Computed values

monoclinic La8CoRh2 (C2/m) / r²SCAN / electron occupation of the 4d subshell per rhodium atom 8.3 / DOS-weighted average of E − E_F over occupied Rh 4d states -2.62 eV
rhombohedral Ta2Cr3Si (R-3m) / r²SCAN / electron occupation of the 5d subshell per tantalum atom 4.0 / DOS-weighted average of E − E_F over occupied Ta 5d states -2.35 eV / electron occupation of the 3d subshell per chromium atom 5.2 / DOS-weighted average of E − E_F over occupied Cr 3d states -2.13 eV / electron occupation of the 3p subshell per silicon atom 2.9 / DOS-weighted average of E − E_F over occupied Si 3p states -4.32 eV
tetragonal TaNiRuZn (I-4m2) / r²SCAN / electron occupation of the 3d subshell per zinc atom 9.9 / DOS-weighted average of E − E_F over occupied Zn 3d states -7.42 eV
tetragonal Zr2Zn (I4/mcm) / r²SCAN / electron occupation of the 4d subshell per zirconium atom 3.3 / DOS-weighted average of E − E_F over occupied Zr 4d states -1.20 eV / electron occupation of the 3d subshell per zinc atom 9.9 / DOS-weighted average of E − E_F over occupied Zn 3d states -7.21 eV
PrAgOSe (P4/nmm) / r²SCAN / electron occupation of the 4p subshell per selenium atom 4.9 / centroid of the occupied Se 4p PDOS (E_VBM = 0) -2.34 eV
orthorhombic Cr3BO6 (Pnma) / r2SCAN+U / electron occupation of the 3d subshell per chromium atom 4.1 / centroid of the occupied Cr 3d PDOS (E_VBM = 0) -2.56 eV / electron occupation of the 2p subshell per boron atom 1.0 / centroid of the occupied B 2p PDOS (E_VBM = 0) -6.92 eV / electron occupation of the 2p subshell per oxygen atom 5.0 / centroid of the occupied O 2p PDOS (E_VBM = 0) -4.45 eV
triclinic LiAg2PdBr6 (P1) / r2SCAN+rVV10 / electron occupation of the 4d subshell per silver atom 9.9 / centroid of the occupied Ag 4d PDOS (E_VBM = 0) -2.41 eV / electron occupation of the 4d subshell per palladium atom 8.7 / centroid of the occupied Pd 4d PDOS (E_VBM = 0) -3.19 eV / electron occupation of the 4p subshell per bromine atom 5.4 / centroid of the occupied Br 4p PDOS (E_VBM = 0) -2.62 eV
orthorhombic NaSr3Sb2H (Immm) / r2SCAN+rVV10 / electron occupation of the 5s subshell per antimony atom 1.8 / centroid of the occupied Sb 5s PDOS (E_VBM = 0) -8.07 eV / electron occupation of the 5p subshell per antimony atom 5.0 / centroid of the occupied Sb 5p PDOS (E_VBM = 0) -1.19 eV / electron occupation of the 1s subshell per hydrogen atom 1.6 / centroid of the occupied H 1s PDOS (E_VBM = 0) -3.76 eV